{"formula": "CsFeP", "sg": "P4/nmm", "xc": "GGA-PBE", "formation enthalpy [eV/atom]": -0.44}
{"formula": "TiSi2O6", "sg": "P43212", "xc": "r2SCAN+rVV10", "formation enthalpy [eV/atom]": -3.06}
{"formula": "HfCoBC", "sg": "P4/nmm", "xc": "r²SCAN", "formation enthalpy [eV/atom]": -0.63}
{"formula": "MgPd2In", "sg": "Fm-3m", "xc": "r²SCAN", "formation enthalpy [eV/atom]": -0.70}
{"formula": "La4Cu3Sb5As3", "sg": "Pmm2", "xc": "r2SCAN+rVV10", "formation enthalpy [eV/atom]": -0.94}
{"formula": "SmTlPb2", "sg": "Cmcm", "xc": "r²SCAN", "formation enthalpy [eV/atom]": -0.37}
{"formula": "Y3Ge3H2", "sg": "Cmcm", "xc": "r2SCAN+rVV10", "formation enthalpy [eV/atom]": -0.87}
{"formula": "CaLa2GeO6", "sg": "P2_1/c", "xc": "GGA-PBE", "formation enthalpy [eV/atom]": -2.84}
{"formula": "InGaS3", "sg": "R3m", "xc": "optB86b-vdW", "formation enthalpy [eV/atom]": -0.65}
{"formula": "CaNbO3(OH)", "sg": "P2_1", "xc": "GGA-PBEsol", "formation enthalpy [eV/atom]": -2.57}
{"formula": "delta3-MoN", "xc": "GGA-PBE", "formation enthalpy [eV/atom]": -0.40, "experiment": "MoN (phase not stated): formation enthalpy -70 kJ/mol"}
{"formula": "ZrSiC2", "sg": "P3m1", "xc": "GGA-PBEsol", "formation enthalpy [eV/atom]": -0.01}
{"formula": "ScCuAs2", "sg": "P4/nmm", "xc": "LDA", "formation enthalpy [eV/atom]": -0.78}
{"formula": "AgAs2O6", "sg": "C2/m", "xc": "r²SCAN", "formation enthalpy [eV/atom]": -1.04}
{"formula": "TiV2Si4Sb2", "sg": "Cmcm", "xc": "GGA-PBE", "formation enthalpy [eV/atom]": -0.38}
{"formula": "NiCr2Se2S2", "sg": "C2/m", "xc": "r²SCAN", "formation enthalpy [eV/atom]": -0.77}
{"formula": "Tl2AgTaS4", "sg": "C2", "xc": "r2SCAN+rVV10", "formation enthalpy [eV/atom]": -0.70}
{"formula": "TiVSe4", "sg": "P2/m", "xc": "r²SCAN", "formation enthalpy [eV/atom]": -1.06}
{"formula": "Zr2SiSb3", "sg": "P4/nmm", "xc": "r2SCAN+rVV10", "formation enthalpy [eV/atom]": -0.57}
{"formula": "Ga4NPAs2", "sg": "R3m", "xc": "LDA", "remark": "doubtful: it includes the strain energy of another functional's geometry", "formation enthalpy [eV/atom]": -0.28}
{"formula": "Ta2MoH2", "sg": "C2", "xc": "r²SCAN", "formation enthalpy [eV/atom]": -0.13}
{"formula": "AlCoCu2", "sg": "P4mm", "xc": "GGA-PBEsol", "formation enthalpy [eV/atom]": -0.15}
{"formula": "TiMoCu2", "sg": "P-6m2", "xc": "r²SCAN", "formation enthalpy [eV/atom]": 0.27}
{"formula": "CoIr", "sg": "C2/m", "xc": "MACE-MPA-0 (machine-learned potential)", "formation enthalpy [eV/atom]": 0.02}
{"formula": "Nb2WCN2", "sg": "P-6m2", "xc": "PBEsol+SOC", "remark": "doubtful: it includes the strain energy of another functional's geometry", "formation enthalpy [eV/atom]": -0.76}
{"formula": "RbMg4Bi2Te", "sg": "P4/mmm", "xc": "r2SCAN+rVV10", "formation enthalpy [eV/atom]": -0.45}
{"formula": "ErPdB4", "sg": "Imma", "xc": "r²SCAN", "formation enthalpy [eV/atom]": -0.57}
{"formula": "ZrRuSb", "sg": "F-43m", "xc": "r²SCAN", "formation enthalpy [eV/atom]": -0.66}
{"formula": "NaCaI3", "sg": "Pnma", "xc": "r2SCAN+rVV10", "formation enthalpy [eV/atom]": -1.66}
{"formula": "Be2PdS3", "sg": "P-4m2", "xc": "HSE", "formation enthalpy [eV/atom]": -0.98}
{"formula": "CeMoIr4Si2", "sg": "Immm", "xc": "r²SCAN", "formation enthalpy [eV/atom]": -0.64}
{"formula": "CoTe", "sg": "P63/mmc", "xc": "PET-OMat-S (machine-learned potential)", "formation enthalpy [eV/atom]": -0.06, "experiment": "formation enthalpy -38 kJ/mol (298 K)"}